Calculated properties

Crystal & Symmetry & Method & Result \\
\hline
Au1 La2 Ni4 P3 & No. 115 & DFT (r2SCAN) & nearest neighbours (Ni–P) 2.26 Å; nearest neighbours (Ni–Au) 2.45 Å; nearest neighbours (La–Ni) 3.08 Å \\
C2 Ca1 N2 S2 & No. 15 & DFT (r2SCAN) & nearest neighbours (C–N) 1.18 Å; nearest neighbours (C–S) 1.62 Å; nearest neighbours (Ca–N) 2.52 Å \\
Ge1 Nb1 Ti2 & No. 123 & DFT (r2SCAN) & nearest neighbours (Ti–Ge) 2.76 Å; nearest neighbours (Ti–Nb) 2.81 Å \\
Ga1 Na5 Sn2 & No. 11 & DFT (r2SCAN) & nearest neighbours (Ga–Sn) 2.52 Å; nearest neighbours (Na–Sn) 3.08 Å \\
Ni2P & P-62m & DFT (r2SCAN) & nearest neighbours (Ni–P) 2.19 Å \\
Sc3NiGa2Al3 & P-62m & DFT (r2SCAN) & nearest neighbours (Ni–Al) 2.54 Å; nearest neighbours (Ga–Al) 2.60 Å; nearest neighbours (Sc–Ni) 2.72 Å \\
Ca4Ag3Zn & Pmm2 & DFT (r2SCAN) & nearest neighbours (Ag–Zn) 2.74 Å; nearest neighbours (Ag–Ag) 2.83 Å; nearest neighbours (Ca–Ag) 3.14 Å; nearest neighbours (Ca–Zn) 3.15 Å \\
Co1 Fe4 V1 & No. 123 & DFT (r2SCAN) & nearest neighbours (Fe–Co) 2.46 Å; nearest neighbours (Fe–Fe) 2.50 Å; nearest neighbours (V–Fe) 2.50 Å \\